DFT results

tetragonal AgAu6Cr (No. 123) was studied in DFT-r2SCAN, where its spontaneous magnetization equals 0.38 T and its Fermi-level spin polarization equals -19 %.